First-principles data

Crystal, Symmetry, Method, Holes' distance to the next band at their edge [eV]
Li2GaBS4, I-4, "a calculation of effective masses (r²SCAN on HSE06's structure, without spin-orbit coupling)", 0.31